DFT results

crystal; symmetry; theory; remark; result
TaCo; #221; HSE06; not the ground state; unit cell volume (2 atoms) 29.28 Å³
cubic antiperovskite Ca3GeO; #221; SevenNet-0+D3(BJ) (machine-learned potential); -; "unit cell volume (Z = 1) 102.5 Å³; volume per atom 20.50 Å³"